Q: What does r2SCAN+U+V give for olivine LiFePO₄ (element: Fe)?
A: The average U value from linear response theory with r²SCAN is 6.58 eV and the mean linear-response V (metal–ligand, r2SCAN) is 0.92 eV.